Computed values

| compound | symmetry | system | method | result |
|---|---|---|---|---|
| ThP (100) on top of Rh (100) | - | - | r2SCAN+rVV10 | work of separation per unit area 4.06 J/m²; shortest interfacial contact distance 2.45 Å; contact potential V$_{c}$ -2.30 eV |
| tetragonal RaMn$_{2}$P$_{2}$ | I4/mmm | - | r²SCAN | net spin moment 0.00 μB per atom |
| tetragonal V$_{2}$CrNiIr$_{2}$Al$_{2}$ | P$\bar{4}$m2 | - | r²SCAN | density of states at the Fermi level 0.51 per eV per atom |
| YV$_{0.625}$Al$_{0.375}$O$_{3}$ | Pnma | randomly mixed alloy | r2SCAN+U | mean atomic volume 10.9 Å³ per atom |
| rhombohedral TiRuO$_{3}$ | R$\bar{3}$ | - | r²SCAN | softest optical mode frequency at q = 0 (negative if unstable) 173.5 cm⁻¹ |
| CdS2O6F2 | P-3 | - | r2SCAN+rVV10 shifted to the HSE06 gap | refractive index for 589 nm light polarised normal to the c axis 1.57; n (E ∥ c, λ = 589 nm) 1.51 |
| Y3CuGeS7 | P63 | Cl substituting for S (site 2 of 3), 1 in 28 | PET-OMat-S+D3(BJ) (machine-learned potential) | substitutional energy -0.18 eV |
| W4C3 | Cmmm | - | PET-MAD-S 1.6 (machine-learned potential) | softest optical mode frequency at q = 0 (negative if unstable) 95.63 cm⁻¹ |
| tetragonal Nb$_{2}$Ru$_{5}$SiB$_{2}$ | P4/mbm | - | r²SCAN | Nb 4d contribution to N(E$_{F}$) in states per eV per Nb atom 0.60; Ru 4d contribution to N(E$_{F}$) in states per eV per Ru atom 0.30; Si 3p contribution to N(E$_{F}$) in states per eV per Si atom 0.059; B 2p contribution to N(E$_{F}$) in states per eV per B atom 0.078 |
| orthorhombic In$_{5}$As$_{3}$Se$_{3}$ | Pmm2 | - | r2SCAN+rVV10 | K/G 2.26; longitudinal sound velocity v$_{L}$ 3.39 km s⁻¹; transverse elastic wave velocity v$_{t}$ 1.79 km s⁻¹; Debye velocity 2.00 km s⁻¹; T$_{D}$ 194 K; minimal lattice thermal conductivity (k$_{min}$) 0.41 W m-1 K-1 |
| tetragonal YZr$_{4}$Rh$_{5}$ | P4/mmm | - | r²SCAN | absorption cross section per unit volume of a small sphere in water from 400 to 700 nm 17 μm²/μm³; absorption cross section per unit volume of a small sphere in water from 700 to 1350 nm 6.8 μm²/μm³ |
| tetragonal AgAlGeTe$_{4}$ | I$\bar{4}$ | - | r2SCAN+rVV10 | modulus of rigidity (G) 18 GPa; Young's modulus 46 GPa |
| Xe (111)/InP (111)A heterostructure, lattice match 4 | - | - | r2SCAN+rVV10 with HSE06 band edges | valence band offset ΔE$_{v}$ (positive if lower in InP) -3.30 eV; conduction band offset ΔE$_{c}$ (positive if lower in InP) 2.29 eV |
| rhombohedral Y$_{6}$TeO$_{12}$ | R$\bar{3}$ | - | r2SCAN shifted to the HSE06 gap | static refractive index n(0) 1.91; high-frequency dielectric constant 3.65; index of refraction n for 589 nm light 1.94; birefringence in the long-wavelength limit 0.025; birefringence at 589 nm 0.026; Abbe coefficient 46 |
| AuAlSe2 | Ibam | As on Se's site, in the growth that favours it most | r2SCAN+rVV10 with HSE06 band edges | defect formation energy of the 0 charge state for E$_{F}$ at the valence band edge 1.83 eV; defect formation energy of the -1 charge state for E$_{F}$ at the valence band edge 1.89 eV |
| cubic W$_{3}$Pb | Pm$\bar{3}$n | - | r²SCAN | mean atomic volume 17.3 Å³ per atom |